Task: estimate the r2SCAN+rVV10 result for In2Se2S (space group I4_1md).
Answer: highest mode slope 1.2 cm-1/GPa, highest mode Gruneisen parameter 0.07, least Gruneisen parameter of modes from 50 cm-1 -0.4 and bulk modulus 20 GPa

Q: What does r2SCAN+rVV10 give for InMo3Te3 (space group P6_3/m)?
A: The highest mode slope is 0.3 cm-1/GPa, the highest mode Gruneisen parameter is 0.03, the least Gruneisen parameter of modes from 50 cm-1 is 0.03 and the bulk modulus is 35 GPa.

Task: estimate the r²SCAN result for GaVO4 (space group Cmcm).
Answer: highest mode slope 1.8 cm-1/GPa, highest mode Gruneisen parameter 0.20, least Gruneisen parameter of modes from 50 cm-1 -0.1 and bulk modulus 107 GPa

Task: estimate the r²SCAN result for Ba2AgF8 (space group Immm).
Answer: highest mode slope 2.7 cm-1/GPa, highest mode Gruneisen parameter 0.22, least Gruneisen parameter of modes from 50 cm-1 -0.79 and bulk modulus 47 GPa

Q: What does r²SCAN give for Mg4In2N (space group I4_1/amd)?
A: The highest mode slope is 7.7 cm-1/GPa, the highest mode Gruneisen parameter is 0.97, the least Gruneisen parameter of modes from 50 cm-1 is 0.83 and the bulk modulus is 66 GPa.